Simulation summary

## Ag₆MgY₅ (space group #71)
r2SCAN results
C44: 31.3 GPa
C55: 20.7 GPa
C66: 29.6 GPa

## Br₂HLa (space group #160)
PET-MAD-S 1.6+D3(BJ) (machine-learned potential) results
frequency of the lowest Γ-point optical mode (negative values denote imaginary frequencies): 90.73 cm-1

## MnO₈Sc₂Te (space group #65)
r²SCAN+U results
pressure derivative of the band gap: 23.7 meV/GPa
calculated hydrostatic deformation potential of the gap (dE_g/dlnV): -4.30 eV
calculated logarithmic volume derivative of the minimum direct bandgap: -4.56 eV
d(log moment)/d(log volume): 0.63
B: 182 GPa

## CdGe₂P₄Zn (space group #82), carbon interstitial
r²SCAN, against HSE06's band edges results
donor ionization energy: 1.05 eV
distance of the deepest charge transition level from the closer band edge: 0.79 eV

## Ag₂HgI₂S (space group #36)
r²SCAN+rVV10 results
electron effective mass me* along the c direction: 0.24 m_e
me* along b: 0.27 m_e
electron mass parallel to the a-axis: 0.34 m_e

## (1 1 1)-oriented NNi₈ surface (space group #225), 12.3 Å thin film
r2SCAN results
surface energy γ: 2.1 J m⁻²

## C2Cl6Se (space group P21/m), at 3 GPa
G0W0+BSE results
exciton binding energy (lowest direct state): 1.199 eV
EX (lowest bright state): 2.057 eV

## BaMn₄P₄Y (space group #123)
r2SCAN results
remark: doubtful
C44: 68.14 GPa
orbital magnetic moment of the most magnetic element: 0.022 μB
Voigt-Reuss-Hill Poisson ratio ν_VRH: 0.230
longitudinal wave speed cL in a polycrystal: 5.810 km s⁻¹
transverse wave speed cT in a polycrystalline solid: 3.441 km s⁻¹
Debye temperature (elastic): 444.2 K

## (1 0 2)-oriented BBiMnO₄ surface (space group #62)
r²SCAN+U results
surface energy γ: 0.7 J m⁻²

## Au₂Ba₆PtZn (space group #146)
r2SCAN results
barium 5d density of states at the Fermi energy per eV per barium atom: 0.66
platinum 5d density of states at the Fermi energy per eV per platinum atom: 0.051
gold 5d density of states at the Fermi energy per eV per gold atom: 0.019
zinc 3d density of states at the Fermi energy per eV per zinc atom: 0.002

## r-Al₂Ti, T/K = 600
r2SCAN results
median MFP of heat-carrying phonons: 11 nm
median vg (heat carriers): 3.6 km s⁻¹
median τ of heat-carrying phonons: 4.0 ps

## V5Se2S2 (space group C2/m), +3.6% biaxial strain in the (001) plane, other dimensions held
HSE12s results
N(E) within ~0.2 eV of EF: 0.418 states/eV per atom
elastic strain energy: 35.06 meV per atom
direction-averaged in-plane stress σip (positive for tension): 9.712 GPa

## GeNa₂Zn (space group #63)
r²SCAN + spin-orbit coupling results
remark: The undoped crystal's own electrons and holes change the coefficient by 10 μV/K or more up to 10²⁰ per cm³ at 300 K, up to 10²⁰ at 600 K and up to 10²⁰ at 900 K, and the second set's often at heavier doping and lower temperature too. Those values, of which some even have their sign reversed, hang on the overlap, and on giving electrons and holes the same relaxation time. r2SCAN can close a real gap. HSE06 gives these bands no gap
intrinsic a-axis thermopower at 300 K: 27 μV/K
intrinsic a-axis thermopower at 600 K: 49 μV/K
intrinsic a-axis thermopower at 900 K: 68 μV/K
thermopower S (undoped, b direction, 300 K): -37 μV/K
thermopower S (undoped, b direction, 600 K): -30 μV/K
thermopower S (undoped, b direction, 900 K): 0 μV/K

## O₇PbTi₃ (space group #11), titanium on the lead site
r²SCAN with HSE06 band edges results
remark: further charges may be stable
zero-phonon transition energy for hole capture by the q = +1 defect: 2.86 eV
Franck-Condon shift dFC for capture of a hole by a center of charge +1: 0.96 eV
mean phonon energy ħω for hole capture at q = +1: 71 meV
lower limit of the Huang-Rhys parameter for hole capture at q = +1: 13.5
classical activation barrier to radiationless hole capture at a centre of charge +1: 0.94 eV
luminescence band maximum for radiative capture of a hole by the defect with charge +1: 1.90 eV

## ZnCoCr4O8 (space group F-43m)
r²SCAN+U and HSE06 results
C11: 276 GPa
C12: 160 GPa
C44: 93.6 GPa

## Rh₃Sc₇ (space group #186)
r2SCAN results
average net Bader charge per Sc atom: 1.20 e
average net Bader charge per Rh atom: -2.81 e